First-principles data

compound, symmetry, system, functional, remark, result, lab value
orthorhombic zinc silicon nitride, Pna21, -, r2SCAN, -, "Zn a-axis RMS displacement at 298 K 0.068 angstrom; rms vibrational amplitude of Zn in the b direction at 298 K 0.065 angstrom; root mean square atomic displacement (Zn, ∥ c, 298 K) 0.066 angstrom; Si a-axis RMS displacement at 298 K 0.051 angstrom; rms vibrational amplitude of Si in the b direction at 298 K 0.051 angstrom; root mean square atomic displacement (Si, ∥ c, 298 K) 0.051 angstrom", -
LaCo2Ge2, I4/mmm, on the lattice of LaAu2Ge2, HISS, -, net magnetization 0.70 Bohr magnetons per atom, -
Ca4HgTe4S, Immm, -, r2SCAN, -, harmonic average of the effective mass of holes over crystal directions 0.363 mₑ, -
RbAuBr2Cl2, C2/c, at 300 K, r2SCAN+rVV10, -, upper cut-off frequency enclosing 50% of the integrated spectral thermal conductivity κ(ω) 21 cm-1; upper cut-off frequency enclosing 90% of the integrated spectral thermal conductivity κ(ω) 54 cm-1, -
D019 MoIr3, -, -, r2SCAN, -, one-dimensional rms displacement of Mo atoms at 0 K 0.030 angstrom; one-dimensional rms displacement of Ir atoms at 0 K 0.025 angstrom, -
Sc6BC, P2/m, 1 + 1 superlattice, PBEsol, -, formation enthalpy -0.12 eV per atom, -
CoPt8, I4/mmm, -, WC, -, electronic density of states near the Fermi level (within about 0.2 eV) 1.397 states/eV per atom; spin polarization near EF -32.90 %; largest atomic spin magnetic moment 2.130 Bohr magnetons, -
film of HfS2(0001) (P-3m1) on Bi2Te2Se(0001) (R-3m), -, -, r2SCAN+rVV10, -, interface separation energy 0.229 J m-2; smallest cross-interface atomic separation 3.58 angstrom; interfacial dipole 0.112 eV, -
wurtzite zinc oxide, -, "Sn_i migration, charge state +4", r2SCAN, "r2SCAN's barrier changed by +0.32 eV from the smaller supercell to the larger, so it may not be converged in the cell's size; In r2SCAN another form that isn't compact lies up to 0.3 eV below the one that the barrier counts from; this method missed its lab check", hopping barrier within the (0 0 1) plane 1.64 eV, -
"junction between ZnO and Cd0.25Zn0.75O, coherently strained to (0001)-oriented ZnO", -, -, HSE06+SOC, -, barrier height for electrons going from ZnO to Cd0.25Zn0.75O -0.549 eV; calculated energy gap of ZnO 2.47 eV; calculated energy gap of Cd0.25Zn0.75O 1.86 eV, -
Mg2FeIrO6, R3, -, r2SCAN+U, -, Drude plasma frequency 0.27 eV; Fermi velocity vF (rms) 0.81 ×10⁵ m/s; λ × ρ0 588 ×10⁻¹⁶ Ω m²; minimum plasma energy ħω_p 0.26 eV; highest plasma frequency ωp in any direction 0.27 eV; figure of merit ρλ along the optimal transport axis 584 ×10⁻¹⁶ Ω m², -
EuCo2P2, I4/mmm, -, r2SCAN, -, average interband contribution to Im(ε) in the 800–2500 nm range 29, -
Sc3IrB7, Cmcm, -, r2SCAN, "metallic, and in good metals electrons carry most of the heat", bulk-to-shear modulus ratio 1.12; vl 8.73 km/s; transverse speed of sound 5.57 km/s; average speed of sound 6.12 km/s; ΘD 840 K; minimum lattice thermal conductivity κ_min 2.4 W/m-K, -
YMg2Co, P-1, "(100) surface, ending in Mg over Y", r2SCAN, -, mean in-plane tensile surface stress 0.5 N/m, -
NbW3Mo2, Imma, "(110) surface, 8.1 Å film", vdW-DF3-opt2, -, work function Φ 4.28 eV, -
C9H10NO12Tb, P-1, -, r2SCAN+rVV10, -, bulk-to-shear modulus ratio 2.26; vl 4.30 km/s; transverse speed of sound 2.27 km/s; average speed of sound 2.54 km/s; ΘD 353 K; minimum lattice thermal conductivity κ_min 1.1 W/m-K, -
BaIr6Ga12, R-3m, -, r2SCAN, -, DOS(EF) 0.26 per eV per atom, -
BaLaAgTe2S, Cmcm, -, r2SCAN+SOC, -, intrinsic electrical conductivity in the a direction divided by the relaxation time at 600 K 6.2e-05 ×10¹⁸ per Ω m s; intrinsic electrical conductivity in the a direction divided by the relaxation time at 900 K 0.0056 ×10¹⁸ per Ω m s; intrinsic b-axis conductivity normalised by the relaxation time τ at 600 K 4e-05 ×10¹⁸ per Ω m s; intrinsic b-axis conductivity normalised by the relaxation time τ at 900 K 0.0036 ×10¹⁸ per Ω m s; ratio of c-axis electrical conductivity to relaxation time at 600 K without doping 1.6e-05 ×10¹⁸ per Ω m s; ratio of c-axis electrical conductivity to relaxation time at 900 K without doping 0.0016 ×10¹⁸ per Ω m s, -
Ta2NbWB4, Amm2, -, r2SCAN, -, DOS at EF with SOC 0.28 per eV per atom; E_coh (SOC) 7.48 eV per atom, -
Ca2Cu7Zn, P-4m2, -, r2SCAN, -, smallest copper–copper separation d_min 2.36 angstrom; nearest-neighbour Cu–Zn distance 2.43 angstrom; nearest-neighbour Ca–Cu distance 3.06 angstrom, -
Rb2Cd2OSe2, C2/m, -, PBEsol, -, formation enthalpy -1.00 eV per atom, -
gallium(III) telluride, Imm2, -, TASK, -, calculated energy gap 1.03 eV, Ga2Te3 (F-43m): band gap = 1.1 eV (298 K)
wurtzite gallium phosphide, -, P self-interstitial, r2SCAN with HSE06 band edges, -, FWHM at 300 K of the luminescence from hole capture by a centre of charge -1 0.30 eV, -
Pd7PtIn2Al2, Pm, -, r2SCAN+rVV10, -, shear modulus 46 GPa; E-modulus 128 GPa, -
Sn2GeSeTe2, P3m1, "neutral Se vacancy (next to 3 Ge and 3 Sn), 48-atom cell, from the pure elements", LDA, doubtful: it includes the strain energy of another functional's geometry, ΔEf 2.73 eV, -
InI(111) (Cmcm) on a BaTiO3(110) (P4mm) substrate, -, -, r2SCAN+rVV10 with HSE06 band edges, -, barrier height for holes going from InI to BaTiO3 2.96 eV; barrier height for electrons going from BaTiO3 to InI 1.09 eV, -
C21H14FIO2S, P-1, -, r2SCAN+rVV10, -, avg. Bader charge (C) 0.03 e; avg. Bader charge (H) 0.07 e; avg. Bader charge (O) -1.24 e; avg. Bader charge (S) 1.43 e; avg. Bader charge (I) 0.08 e; avg. Bader charge (F) -0.69 e, -
Eu2SiO3Cl2, I4/m, -, r2SCAN+U, -, average spin moment per Eu atom including induced moments 6.99 Bohr magnetons, -
Sc3MgCu8, P3m1, -, r2SCAN, -, 3d-projected electron count per Sc site in the occupied bands 2.0; normalized first moment of the occupied Sc 3d projected density of states about EF -2.04 eV; 3d-projected electron count per Cu site in the occupied bands 9.7; normalized first moment of the occupied Cu 3d projected density of states about EF -3.26 eV, -
Nb2IrPd2, Immm, -, r2SCAN, -, Pd quadrupolar coupling magnitude 73.5 MHz; Pd NQR frequency ν_NQR (highest line) 21.6 MHz, -
cristobalite-type germania(100) surface, P41212, 10.0 Å film, HSE06, -, surface ionization potential 9.47 eV, -
Y2MnPt4As3, P-4m2, -, HSE06, -, calculated energy gap 0.00 eV, -